formula & symmetry & method & result \\
\hline
Tl3CuO2 & C2/c, #15 & DFT (r2SCAN) & unit cell volume 524.6 Å³; number of atoms in the cell 24 \\
Mg3CdHf4Au6 & Pm, #6 & DFT-PBEsol & unit cell volume 275.5 Å³; number of atoms in the cell 14 \\
HfNi3Cu2 & R3m, #160 & DFT (r2SCAN) & unit cell volume (hexagonal axes, 18 atoms) 223.0 Å³ \\
BaSrBiSbO6 & R3, #146 & DFT (r2SCAN) & unit cell volume (hexagonal axes, 30 atoms) 458.7 Å³; volume per atom 15.29 Å³ \\
Fe7Pb & I4/mmm & EAM (force field) & unit cell volume (16 atoms) 220.2 Å³; volume per atom 13.76 Å³ \\
In3Al2P5 & I-4m2, #119 & MS-PBEl & unit cell volume 477.4 Å³; number of formula units Z 2 \\
Cr2MoO9 & Cmmm, #65 & CHGNet 0.3.0 (machine-learned potential) & unit cell volume (Z = 2) 335.2 Å³ \\
TiC & P63/mmc & DFT (r2SCAN) & unit cell volume 83.60 Å³; number of formula units Z 4 \\
IrPS & Pmn2_1, #31 & DFT (r2SCAN) & unit cell volume 93.78 Å³; number of formula units Z 2; volume per atom 15.63 Å³ \\
RbKNaAs & P6_3mc, #186 & hybrid DFT (HSE06) & unit cell volume 276.5 Å³; number of atoms in the cell 8; volume per atom 34.57 Å³ \\
Sc2Ir11AuIn2 & I4/mmm, #139 & DFT-PBEsol & unit cell volume 486.5 Å³; number of atoms in the cell 32 \\
sodium monoxide & Fm-3m, #225 & DFT (LDA) & unit cell volume 159.8 Å³; number of formula units Z 4 \\